Calculated properties

PBE run on PdNiGe2 (Pmn21) finished: unit cell volume (Z = 2) = 121.8 Å³